crystal & symmetry & theory & remark & result \\
\hline
monoclinic Na$_{3}$MoN$_{3}$ & Pc & SCAN & - & formation energy -0.52 eV/atom \\
trigonal RbLiGeF$_{6}$ & P312 & r2SCAN & - & nearest neighbours (Ge–F) 1.81 Å; nearest neighbours (Li–F) 2.03 Å; nearest neighbours (Rb–F) 2.79 Å \\
triclinic BaCu$_{2}$P$_{2}$S$_{6}$ & P$\bar{1}$ & r²SCAN shifted to the HSE06 gap & - & refractive index at 589 nm (at 8° from c) 2.30; refractive index at 589 nm (at 12° from a) 2.54; refractive index at 589 nm (at 43° from b) 2.59 \\
U2OsC2 & I4/mmm & r2SCAN & - & interband ε2 (0.5 eV) 84; interband ε2 (0.75 eV) 51; interband ε2 (1 eV) 37; interband ε2 (1.25 eV) 36; interband ε2 (1.5 eV) 33; interband ε2 (2 eV) 21 \\
orthorhombic LaMgGa & Pnma & r2SCAN & - & mean Bader basin volume (La) 26.6 Å³; mean Bader basin volume (Mg) 9.0 Å³; mean Bader basin volume (Ga) 40.9 Å³ \\
triclinic AlPS$_{2}$Te$_{2}$ & P1 & DD-RSH-CAM & - & computed band gap 1.82 eV \\
tetragonal LaCo$_{2}$Ge$_{2}$ & I4/mmm & r2SCAN & With all its spins parallel, the crystal lies 25 meV per spin above this order in r2SCAN, which is far less than in the model. So its spins don't follow the model, and none of these values can be relied on & Neel temperature 149 K; mean field temperature 231 K; Curie Weiss temperature -287 K \\
BiIrI6 & C2 & r²SCAN+rVV10 & - & volume 38.6 Å³/atom \\
Mg2GeI6 & P-31m & r²SCAN+rVV10 & - & electron mass (in the ab plane) 0.82 m_e; electron mass (along c) 0.63 m_e \\
monoclinic Zr$_{2}$NiRh & P2$_{1}$/m & r2SCAN & - & plasma frequency 3.92 eV; rms Fermi velocity 3.69 ×10⁵ m/s; resistivity times mean free path 12.8 ×10⁻¹⁶ Ω m²; lowest plasma frequency 3.54 eV; highest plasma frequency 4.16 eV; resistivity times mean free path along best axis 12.0 ×10⁻¹⁶ Ω m² \\
AuGeTe & Pmn21 & r²SCAN+rVV10 & - & bulk modulus 38 GPa \\
C15H23NO5 & P1 & r²SCAN+rVV10 & - & bulk over shear modulus 1.87; longitudinal sound speed 4.14 km/s; transverse sound speed 2.31 km/s; mean sound speed 2.58 km/s; Debye temperature 380 K; minimum lattice thermal conductivity 1.2 W/(m K) \\